Compound, Symmetry, Theory, Result
indium sulfide, Cm, HSE06, unit cell volume (Z = 4) 597.6 Å³
tetragonal lithium indium oxide, -, PBEsol, cell volume V (Z = 4) 174.5 Å³
Hf2ZrTiS4Se4, C2/m, HSE06+D3(BJ), unit cell volume 522.1 Å³; number of formula units Z 2
Zn2Mn3Cr4SbSe3S5, P31m, r2SCAN, conventional cell volume (18 atoms) 328.0 Å³
rutile vanadium dioxide, P42/mnm, PBE, cell volume (6 atoms) 59.85 Å³
InGaAs2, P-42c, r2SCAN+rVV10, conventional cell volume (16 atoms) 402.9 Å³
CeNiPuO6, P-31c, r2SCAN+U, conventional cell volume 240.1 Å³; number of formula units Z 2; volume per atom 13.34 Å³
Ca2ZnN2, I4/mmm, r2SCAN, unit cell volume 159.5 Å³; number of formula units Z 2; volume per atom 15.95 Å³